First-principles data

At the r2SCAN with HSE06 band edges level, Mg_Y in yttrium cyanamide (R-3c, rhombohedral) (remark: further charges may be stable) shows a zero phonon line (electron capture at charge 0) of 3.96 eV, a relaxation energy (electron capture at charge 0) of 0.85 eV, a mean phonon energy (electron capture at charge 0) of 64 meV, a lower bound on the Huang Rhys factor (electron capture at charge 0) of 13.2, a classical barrier to nonradiative capture (electron capture at charge 0) of 2.86 eV and an emission peak if radiative (electron capture at charge 0) of 3.11 eV.

According to r2SCAN meta-GGA, LaMoPO (P4/nmm, tetragonal) has a bulk modulus of 113 GPa.

At the r2SCAN meta-GGA level, SrSnO (P-1, triclinic) (remark: the magnetic order is undecided) shows a magnetic moment of 0.00 μB/atom.

At the r2SCAN meta-GGA level, Zn2GaO2N (Cmc21, orthorhombic) (at 600 kelvin) shows a cubic forces at classical thermal displacements percent of harmonic of 26, a four phonon percent of heat carrying phonons scattering of 15 and a tunnelling percent of conductivity of 3.

At the r2SCAN + spin-orbit coupling level, ScNiRu2C (P4/mmm, tetragonal) shows an orbital moments (spins along c, Sc) of -0.002 μB and an orbital moments (spins along a, Sc) of -0.001 μB.

According to r2SCAN meta-GGA, BaWO4 (I41/amd) has an electron Frohlich coupling of 4.03, an electron polaron binding of 160 meV, an electron polaron mass of 2.6 m_e and a mean longitudinal polar phonon of 38 meV.

At the r2SCAN meta-GGA level, Cr8GaGe3C4 (P63/mmc, hexagonal) shows a formation energy of -0.06 eV/atom.

According to r2SCAN+U and HSE06, K4Fe3F12 (C2/m, monoclinic) (remark: has imaginary modes) has an electronic permittivity of 2.26, a refractive index of 1.50, a birefringence of 0.020, a reflectance below the gap of 0.040, an electronic polarisability of 18.8 Å³ per formula unit and a highest polar longitudinal frequency of 588 cm-1.

At the r2SCAN meta-GGA level, Ca3Pt9B2As (P-3m1, trigonal) shows a plasma frequency of 3.50 eV, a rms Fermi velocity of 5.62 ×10⁵ m/s, a resistivity times mean free path of 24.1 ×10⁻¹⁶ Ω m², a lowest plasma frequency of 3.42 eV, a highest plasma frequency of 3.54 eV and a resistivity times mean free path along best axis of 23.5 ×10⁻¹⁶ Ω m².

At the HSE06 hybrid DFT level, CsGa3(SeO3)2F6 (P63mc, hexagonal) shows a calculated band gap of 6.97 eV.

According to HSE06 hybrid DFT, the (Hf_Si + S_O) complex in low quartz (silicon dioxide) has a binding energy (positive if they attract) (Hf_Si(0) + S_O(+1) → Hf_Si–S_O(+1)) of 0.70 eV and a binding energy (positive if they attract) (Hf_Si(0) + S_O(0) → Hf_Si–S_O(0)) of 0.12 eV.

According to r2SCAN meta-GGA, ScPd3Al2 (P4/mmm) has a quadrupole coupling size (Al) of 0.840 MHz and a highest NQR line (Al) of 0.252 MHz.

At the r2SCAN meta-GGA level, WRe2C (P-6m2, hexagonal) shows a magnetic moment of 0.00 μB/atom.

At the r2SCAN meta-GGA level, LaCe3Ac4N8 (R-3m) shows a states at the Fermi level per eV per atom of its element (La 5d) of 0.21, a states at the Fermi level per eV per atom of its element (La 4f) of 0.031, a states at the Fermi level per eV per atom of its element (Ce 5d) of 0.20, a states at the Fermi level per eV per atom of its element (Ce 4f) of 2.53, a states at the Fermi level per eV per atom of its element (Ac 6d) of 0.33 and a states at the Fermi level per eV per atom of its element (Ac 5f) of 0.042.

According to r2SCAN+rVV10, Hg2Ge2As3P (C2, monoclinic) has a vibrational free energy (50 K) of 29 meV/atom, a vibrational free energy (100 K) of 23 meV/atom, a vibrational free energy (200 K) of -1 meV/atom, a vibrational free energy (298 K) of -36 meV/atom, a vibrational free energy (600 K) of -185 meV/atom and a vibrational free energy (1000 K) of -442 meV/atom.

At the HSE06 hybrid DFT level, CaAgAsS4 (C2, monoclinic) (remark: doubtful: the cells may differ in a second way, such as a distortion that only some of them made, so their differences needn't come from the stated change) shows an energy relative to the I-4 order with 100% unlike pairs of -17.79 meV/atom.

According to r2SCAN meta-GGA, Nb4MnPt5 (P4/mmm, tetragonal) has a mean Bader basin volume (Nb) of 13.2 Å³, a mean Bader basin volume (Mn) of 10.6 Å³ and a mean Bader basin volume (Pt) of 19.1 Å³.

According to r2SCAN meta-GGA, Ba4PBiO (I4mm) has a hole mass (harmonic mean over directions) of 0.321 m_e.

At the HSE06 + spin-orbit coupling level, p-type carriers in lanthanum(III) hypophosphite (P-1, triclinic) shows a Seebeck coefficient at 300 K (doping 1e+18 per cm³) of 623 μV/K, a Seebeck coefficient at 300 K (doping 1e+19 per cm³) of 425 μV/K, a Seebeck coefficient at 300 K (doping 1e+20 per cm³) of 232 μV/K and a Seebeck coefficient at 300 K (doping 1e+21 per cm³) of 70 μV/K.

According to HSE06 hybrid DFT, TiTa2Mo (Immm, orthorhombic) has a density of states within about 0.4 eV of the Fermi level of 0.868 states/eV per atom.

According to r2SCAN meta-GGA, IrGe2 (Fm-3m, cubic) has a density of 10.82 g/cm³, an energy above competing phases of 49 meV/atom, a cohesive energy of 5.16 eV/atom and a states at Fermi level of 0.38 per eV per atom.

At the r2SCAN meta-GGA level, Lu4PuN5 (I4/mmm, tetragonal) shows a states at the Fermi level of 0.049 per eV per atom.

According to HSE06 with r2SCAN's spin-orbit shift, LaOBr on BiTeI has a calculated upper sheet's gap of 5.54 eV.

According to r2SCAN with HSE06 band edges, Ni3Si on Si(001), with segregated Al (remark: this method failed its lab check) has an electron barrier of 0.58 eV and a hole barrier of 0.54 eV.